[DFT (r2SCAN)] B in place of Si at the interface of Ti3SiC2(0001) on 4H-SiC(0001), 0.76×10¹⁴ per cm² (remark: the reference site may not be converged; an idealized interface; this method failed its lab check on Si and Ge): segregation energy (from the interior of 4H-SiC) = -0.91 eV, segregation energy (from the interior of Ti3SiC2) = -0.99 eV
[hybrid DFT (HSE06)] substitutional Se on the Si site at the Er₃Si₅(0001)/Si(111) interface, incorporated dose: 1.3x10^14 at/cm2 (remark: this method puts another site lower; a lone dopant may differ; an idealized interface; the same calculation in r2SCAN failed its lab check): segregation energy (from the interior of Si) = -1.86 eV, segregation energy (from the interior of Er3Si5) = 0.81 eV, partition energy (inside Er3Si5 less inside Si) = -2.66 eV